Calculated properties

1. C2H2N6 (P21/c): HSE06 hybrid DFT calculated minimum vertical gap between the valence and conduction bands 4.57 eV, calculated E_gap with SO coupling 4.46 eV
2. TeO2 (C2), 1.5 GPa: r2SCAN meta-GGA (remark: doubtful: it relaxed to a cell whose proportions differ from the given one's by over 8%) calculated band-gap energy 3.38 eV; vs experimental value: TeO2 (amorphous) at ambient pressure: optical gap 3.37 eV